Calculated properties

compound  symmetry  functional  remark  result
AlMg2Pd4Y  #166  PET-OMAD-S (machine-learned potential)  -  volume of the unit cell (hexagonal axes) 398.8 Å³; number of formula units Z 3
Al5Bi4In2P3  #160  DFT (r2SCAN)  -  volume of the unit cell (hexagonal axes, 42 atoms) 1189 Å³
LaNaO6Zr2  #121  DFT (PBE)  -  volume of the unit cell 275.9 Å³; number of atoms in the cell 20
Cd3Mg2Se5  #119  r2SCAN+rVV10  -  volume of the unit cell 548.2 Å³; number of formula units Z 2
MnU6  #140  DFT (r2SCAN)  -  volume of the unit cell (28 atoms) 548.2 Å³
Bi2Mg4PbZn  #160  DFT (r2SCAN)  -  volume of the unit cell (hexagonal axes) 638.2 Å³; number of formula units Z 3; volume per atom 26.59 Å³
Li4Fe3NiO8  R-3m  DFT (LDA)  -  volume of the unit cell (hexagonal axes, Z = 3) 372.6 Å³
AlOSc2  #194  DFT (r2SCAN)  -  volume of the unit cell (8 atoms) 125.0 Å³
S  #51  DFT (PBEsol)  -  volume of the unit cell 73.72 Å³; number of atoms in the cell 4
C6Nb2Si3W  #156  MACE-MPA-0 (machine-learned potential)  -  volume of the unit cell 145.6 Å³; number of formula units Z 1
Hf2Mn3Mo  #166  DFT (r2SCAN)  doubtful  volume of the unit cell (hexagonal axes, Z = 3) 280.0 Å³
1T-SSeSn  -  r2SCAN+D3(BJ)  doubtful  volume of the unit cell (3 atoms) 73.80 Å³; volume per atom 24.60 Å³
EuKO8S2  #164  DFT (r2SCAN)  -  volume of the unit cell 199.9 Å³; number of formula units Z 1
MoS6TiW  #156  GFN1-xTB (tight binding)  doubtful: it relaxed to a cell whose proportions differ from the given one's by over 8%  volume of the unit cell (9 atoms) 153.5 Å³
NbTa2W3  #123  DFT (PBEsol)  -  volume of the unit cell 98.99 Å³; number of atoms in the cell 6
GeK4O4  #121  DFT (r2SCAN)  -  volume of the unit cell (18 atoms) 434.7 Å³
ordered Hf0.5Zr0.5O2  #88  DFT (r2SCAN)  -  volume of the unit cell (24 atoms) 267.0 Å³
Ag16PdSn7Te16Se8  Pm  r2SCAN+rVV10  -  volume of the unit cell 1456 Å³; number of atoms in the cell 48; volume per atom 30.33 Å³
C2PtRb2  #164  DFT (PBE)  -  volume of the unit cell 136.0 Å³; number of atoms in the cell 5
HfO2PbS  #123  PET-OMAD-S (machine-learned potential)  -  volume of the unit cell (Z = 1) 85.10 Å³
Ag2AlBSe4  #82  PET-OMAD-S (machine-learned potential)  -  volume of the unit cell (16 atoms) 340.9 Å³
H4TiV  #141  DFT (r2SCAN)  -  volume of the unit cell (24 atoms) 163.2 Å³; volume per atom 6.800 Å³
ordered Ge0.75Si0.25  #156  CHGNet 0.3.0 (machine-learned potential)  -  volume of the unit cell (8 atoms) 183.2 Å³
BaLaTe2  P4/mmm  MACE-MPA-0 (machine-learned potential)  -  volume of the unit cell (4 atoms) 153.4 Å³; volume per atom 38.34 Å³